Simulation summary

r2SCAN shifted to the HSE06 gap predicts that Ce3NpO8 (R-3m) has a n(E ⊥ c) at 589 nm of 2.61 and a refractive index at 589 nm for light polarized along c of 3.31.
r2SCAN+rVV10 predicts that NpYCs2S4 (P2/m) has a closest Y–S contact distance of 2.77 Å, a closest Np–S contact distance of 2.82 Å and a closest Cs–S contact distance of 3.45 Å.